r2SCAN+rVV10 predicts that Ge3F8 (P21/c) has a specific heat capacity at constant volume c_V (T = 298 K) of 0.621 J/g·K.
r2SCAN+U gives CoLi2Cl4 (P2/m, #10) a stiffness matrix element C44 of 15.5 GPa, a stiffness matrix element C55 of 14.8 GPa, a stiffness matrix element C66 of 17.7 GPa, a stiffness matrix element C15 of 1.0 GPa, a stiffness matrix element C25 of -3.9 GPa and a stiffness matrix element C35 of -1.7 GPa.